Calculated properties

Q: What does HSE06 + SOC give for electrons in ThSe2 (Pnma)?
A: The Seebeck coefficient (1e+18 cm⁻³ doping, 900 K) is -555 uV/K, the Seebeck coefficient (1e+19 cm⁻³ doping, 900 K) is -372 uV/K and the Seebeck coefficient (1e+20 cm⁻³ doping, 900 K) is -182 uV/K.

Task: estimate the HSE06 + SOC result for electrons in orthorhombic lithium orthothiostannate.
Answer: Seebeck coefficient (1e+18 cm⁻³ doping, 900 K) -710 uV/K, Seebeck coefficient (1e+19 cm⁻³ doping, 900 K) -512 uV/K, Seebeck coefficient (1e+20 cm⁻³ doping, 900 K) -314 uV/K and Seebeck coefficient (1e+21 cm⁻³ doping, 900 K) -113 uV/K